DFT results

With PBEsol, we obtain for YGa2 [P6/mmm] a unit cell volume of 60.64 Å³ and a number of formula units Z of 1.

With PET-OMat-S (machine-learned potential), we obtain for InGa2BN4 [P3m1] a unit cell volume (Z = 1) of 90.77 Å³.